Calculated properties

Calculations on hexagonal Ba1 Rh2 Sn1 (10-10) in P63/mmc, No. 194 (7.9 Å film) with DFT-HSE06 (remark: doubtful) yield a DOS near EF (about ±0.2 eV) of 0.514 states/eV per atom.